Calculated properties

- ScMnRuAl (F-43m, no. 216): r2SCAN meta-GGA volume of the conventional unit cell 244.6 Å³, number of formula units Z 4, volume per atom 15.29 Å³
- Hf₅C₂ (P-3m1, no. 164): r2SCAN meta-GGA volume of the conventional unit cell (7 atoms) 119.7 Å³
- NaYbO2 (R-3m): HSE06 hybrid DFT volume of the conventional unit cell (hexagonal axes, 12 atoms) 157.0 Å³
- double perovskite Ca₂AlNbO₆: r2SCAN meta-GGA volume of the conventional unit cell 221.2 Å³, number of formula units Z 2
- MgCd₂BeSSe₃ (Pm, no. 6): r2SCAN meta-GGA volume of the conventional unit cell (8 atoms) 193.4 Å³
- K₂Ag₂ZrS₄ (C222, no. 21): DFT (PBEsol) volume of the conventional unit cell (18 atoms) 457.4 Å³
- CrNi₅ (Cmmm, no. 65): r2SCAN+rVV10 volume of the conventional unit cell 128.6 Å³, number of atoms in the cell 12
- Ca2MgWO6 (P21/c): r2SCAN+D3(BJ)-ATM volume of the conventional unit cell (Z = 2) 229.3 Å³
- Na₂TiF₆ (P-31m, no. 162): DFT (PBEsol) volume of the conventional unit cell (9 atoms) 116.6 Å³
- RhSbO4 (I41md): DFT (PBEsol) volume of the conventional unit cell 269.3 Å³, number of formula units Z 4
- Nb₄Mo₈IrRh₃ (Cm, no. 8): r2SCAN meta-GGA volume of the conventional unit cell (Z = 2) 506.5 Å³, volume per atom 15.83 Å³
- Ni4BeSi (C2/m): r2SCAN meta-GGA volume of the conventional unit cell 119.4 Å³, number of formula units Z 2
- SnSi₇C₈ (P-4m2, no. 115): DFT (PBEsol) volume of the conventional unit cell 175.1 Å³, number of formula units Z 1
- Al₂Te₃ (P3m1, no. 156): vdW-DF volume of the conventional unit cell 165.2 Å³, number of formula units Z 1
- SrBaZr2O6 (Pmm2): DFT (PBEsol) volume of the conventional unit cell 144.4 Å³, number of formula units Z 1, volume per atom 14.44 Å³
- V4CdO8 (C2/m): PBE+U volume of the conventional unit cell (Z = 2) 343.7 Å³
- Ba₃SrTa₂O₉ (P-3m1, no. 164): r2SCAN meta-GGA volume of the conventional unit cell (15 atoms) 233.1 Å³
- HgV₂O₆ (Amm2, no. 38): r2SCAN+D3(BJ)-ATM volume of the conventional unit cell 313.8 Å³, number of atoms in the cell 18
- HfSi₄Ge₅ (I-4m2, no. 119): r2SCAN meta-GGA volume of the conventional unit cell 453.9 Å³, number of formula units Z 2
- Ti₃Mo₃IrAl (R3, no. 146): TM volume of the conventional unit cell (hexagonal axes) 368.3 Å³, number of formula units Z 3
- Sn₃GeSi₂ (C222, no. 21): DFT (PBEsol) (remark: doubtful: it relaxed to a cell whose proportions differ from the given one's by over 8%) volume of the conventional unit cell 658.4 Å³, number of atoms in the cell 24
- Al₃NP₂ (P3m1, no. 156): DFT (PBEsol) volume of the conventional unit cell 101.0 Å³, number of atoms in the cell 6, volume per atom 16.84 Å³
- CuCdGaS₃ (Cm, no. 8): HSE06 hybrid DFT volume of the conventional unit cell (Z = 2) 251.8 Å³, volume per atom 20.98 Å³
- SrMgGa4 (P-6m2): HISS volume of the conventional unit cell 126.7 Å³, number of formula units Z 1
- Ta₂Sn (I4/mmm, no. 139): DFT (PBEsol) volume of the conventional unit cell (6 atoms) 111.9 Å³
- Tl₂YPuO₆ (Fm-3m, no. 225): r2SCAN meta-GGA volume of the conventional unit cell (Z = 4) 630.0 Å³
- Gd6TeO12 (R-3): r2SCAN meta-GGA volume of the conventional unit cell (hexagonal axes) 808.8 Å³, number of formula units Z 3
- PdTl2Br6 (Fm-3m): HSE06 hybrid DFT volume of the conventional unit cell 1136 Å³, number of formula units Z 4
- Pb₂ZrTiO₆ (Pmm2, no. 25): DFT (PBE) volume of the conventional unit cell 144.2 Å³, number of atoms in the cell 10
- Pt₃Cd (P-6m2, no. 187): DFT-LDA volume of the conventional unit cell 61.41 Å³, number of atoms in the cell 4
- FeCo₃Ni₃ (P6₃/m, no. 176): MACE-MPA-0 (machine-learned potential) volume of the conventional unit cell 155.2 Å³, number of atoms in the cell 14
- PbNbAsO₆ (P312, no. 149): DFT (PBE) volume of the conventional unit cell 127.4 Å³, number of formula units Z 1